According to PET-OMat-S (machine-learned potential), AlScPAs in Pmn21 has a unit cell volume (Z = 2) of 184.4 Å³.
At the vdW-DF-C09 level, MoSi in P213 shows a unit cell volume (8 atoms) of 115.1 Å³ and a volume per atom of 14.38 Å³.
According to r2SCAN+D4, Bi4GeTe7 in P-3m1 has a unit cell volume of 406.4 Å³ and a number of atoms in the cell of 12.
According to MACE-MPA-0 (machine-learned potential), O3-ScNaO2 has a unit cell volume (hexagonal axes) of 145.8 Å³, a number of formula units Z of 3 and a volume per atom of 12.15 Å³.
According to EAM (force field), Cu2Pd6Fe in Fmmm has a unit cell volume (36 atoms) of 499.3 Å³.
According to PBE, Fe2GeSi in P21 has a unit cell volume of 96.05 Å³ and a number of formula units Z of 2.
According to PET-OMat-S (machine-learned potential), AgLaSe2 in P2/m has a unit cell volume of 233.6 Å³ and a number of formula units Z of 2.
According to r2SCAN, CuS in R-3m has a unit cell volume (hexagonal axes) of 819.4 Å³ and a number of formula units Z of 24.
At the PBEsol level, IrCo5Mo2 in Amm2 shows a unit cell volume of 187.2 Å³ and a number of atoms in the cell of 16.
At the r2SCAN+rVV10 level, Ga3InP4 in P3m1 shows a unit cell volume (8 atoms) of 171.0 Å³.
According to MACE-MPA-0 (machine-learned potential), SnSbO2Cl in Cmcm has a unit cell volume (20 atoms) of 369.8 Å³.
According to SevenNet-0 (machine-learned potential), SiGe in P3m1 has a unit cell volume of 262.5 Å³, a number of atoms in the cell of 12 and a volume per atom of 21.87 Å³.
At the HSE06 level, D1a Ni4Mo shows a unit cell volume of 112.4 Å³ and a number of formula units Z of 2.
According to r2SCAN, BAlAs2 in Pmm2 has a unit cell volume (12 atoms) of 215.9 Å³.
At the r2SCAN level, CsCl-type ZnAu shows a unit cell volume (Z = 1) of 31.20 Å³.
According to r2SCAN+D3(BJ), YScSi in I4/mmm has a unit cell volume (12 atoms) of 270.3 Å³.